First-principles data

compound, symmetry, theory, remark, result
cubic trisodium antimonate, #218, PBEsol, -, cell volume 241.6 Å³; number of atoms in the cell 16
hexagonal PbPt, #194, HSE06+D3, -, cell volume 83.68 Å³; number of atoms in the cell 4
orthorhombic CdCu₂Nd₂, #71, PBEsol, -, cell volume (10 atoms) 215.3 Å³
tetragonal Ga₂GeO, #122, SevenNet-l3i5 (machine-learned potential), doubtful: it relaxed to a cell whose proportions differ from the given one's by over 8%, cell volume (16 atoms) 281.0 Å³; volume per atom 17.56 Å³
cubic sodium tetrathioantimonate, -, PBE, -, cell volume 381.9 Å³; number of formula units Z 2; volume per atom 23.87 Å³
rhombohedral AgCrTe₂, #160, r2SCAN+rVV10, -, "cell volume (hexagonal axes, 12 atoms) 310.1 Å³; volume per atom 25.84 Å³"
orthorhombic In₄Ir₂Zr₅, #55, r²SCAN, -, cell volume (22 atoms) 456.3 Å³
2H-metallic silver, -, LDA, -, cell volume 32.08 Å³; number of atoms in the cell 2
β-molybdenum diboride, #166, r²SCAN, -, cell volume (hexagonal axes) 164.2 Å³; number of formula units Z 6
trigonal Ge₂SiSn, #156, HISS, -, cell volume 293.3 Å³; number of formula units Z 3
orthorhombic As₄In₅Sb, #44, r²SCAN, -, cell volume (20 atoms) 595.3 Å³; volume per atom 29.76 Å³
body-centered cubic columbium, -, SevenNet-0 (machine-learned potential), -, cell volume 36.58 Å³; number of atoms in the cell 2; volume per atom 18.29 Å³